DFT results

Within LDA, cubic perovskite SnKI3 (space group #221) is found to have a unit cell volume (5 atoms) of 217.9 Å³.

Within r²SCAN, Zn2Hg3CdO6 (space group #156) is found to have a unit cell volume (Z = 1) of 183.5 Å³.